Simulation summary

Crystal; Symmetry; Method; Unit-cell edge length a [Å]; Lattice parameter c [Å]
InCsCl3; I4/m, no. 87; RPBE; 8.100; 11.585